crystal & space group & method & GH [GPa] & VRH-averaged elastic modulus E [GPa] & Hill-averaged Poisson ratio & speed of sound (longitudinal, polycrystalline) [km s⁻¹] & shear sound speed (polycrystalline) [km s⁻¹] \\
\hline
Cs6H2ClF3 & Cm, monoclinic & r²SCAN & 7.90 & 20.30 & 0.285 & 2.573 & 1.412 \\